Compound, Space group, Functional, Result
ordered Zr0.5Ti0.5NiGe2, "P4mm, #99", SevenNet-l3i5 (machine-learned potential), G_Hill 54.81 GPa; Hill-averaged Young's modulus 143.6 GPa; elastic constant C11 189.8 GPa; elastic constant C12 98.79 GPa; elastic constant C13 91.63 GPa; elastic constant C33 187.8 GPa
Zn3P2O8, P-1, DFT-r2SCAN, G_Hill 40.49 GPa; Hill-averaged Young's modulus 105.2 GPa; polycrystalline Poisson's ratio ν (Hill average) 0.299; polycrystalline P-wave velocity 5.658 km/s; transverse wave speed c_T in a polycrystalline solid 3.030 km/s
SrSn2Se3, Immm, PET-OMAD-S (machine-learned potential), G_Hill 17.71 GPa; Hill-averaged Young's modulus 47.24 GPa; polycrystalline Poisson's ratio ν (Hill average) 0.334; polycrystalline P-wave velocity 3.559 km/s; transverse wave speed c_T in a polycrystalline solid 1.778 km/s; Debye temperature (elastic) 196.1 K
intermetallic Ti2V3Fe, "R-3m, #166", SevenNet-0 (machine-learned potential), G_Hill 31.72 GPa; Hill-averaged Young's modulus 89.44 GPa; elastic constant C11 211.6 GPa; elastic constant C12 142.3 GPa; elastic constant C13 142.8 GPa; elastic constant C33 207.1 GPa